Calculated properties

crystal & symmetry & system & method & result \\
\hline
tetragonal PdEu$_{2}$BaO$_{5}$ & P4/mbm, No. 127 & at a temperature of 300 K & r2SCAN meta-GGA & intragranular κ$_{lat}$ along the a axis (grain size 100 nm) 1.8 W/(m K); κ$_{L}$ ∥ b (within one 100 nm grain) 1.8 W/(m K); lattice thermal conductivity along the c axis within a single 100 nm grain 2.1 W/(m K) \\
tetragonal TiCu$_{2}$Cs$_{2}$Se$_{4}$ & P4$_{2}$/mcm, No. 132 & - & r²SCAN+rVV10 & rms vibrational amplitude of cesium along a single axis at T = 0 K 0.046 Å; rms vibrational amplitude of copper along a single axis at T = 0 K 0.052 Å; rms vibrational amplitude of titanium along a single axis at T = 0 K 0.042 Å; rms vibrational amplitude of selenium along a single axis at T = 0 K 0.044 Å \\
tetragonal ordered In$_{0.5}$Ga$_{0.5}$P & P$\bar{4}$m2, No. 115 & - & r2SCAN meta-GGA & formation energy per atom -0.4 eV/atom \\
tetragonal Al$_{2}$Zn$_{2}$Mg(100) surface & I4/mmm, No. 139 & t$_{film}$ = 11.6 Å & DFT (PBEsol) & electron work function 4.3 eV \\
rhombohedral LiMg$_{2}$AlTeSe$_{2}$S & R-3m & - & r2SCAN meta-GGA & K$_{0}$ 35 GPa \\
monoclinic FeBeGe$_{2}$O$_{6}$ & C2/c, No. 15 & - & r²SCAN+U & E above hull 50 meV atom⁻¹; mass per unit volume 4.52 g/cm^3 \\
orthorhombic Cs$_{3}$F$_{5}$ & Fdd2, No. 43 & - & r2SCAN meta-GGA & nearest-neighbour spacing d(F–F) 2.00 Å; shortest Cs–F bond length 2.95 Å \\
tetragonal ordered Cd$_{0.5}$Zn$_{0.5}$Se$_{2}$C$_{2}$N$_{2}$ & I$\bar{4}$, No. 82 & - & r²SCAN shifted to the HSE06 gap & index of refraction at 589 nm for light polarized perpendicular to the c-axis 2.05; index of refraction for c-polarized light (589 nm) 1.94 \\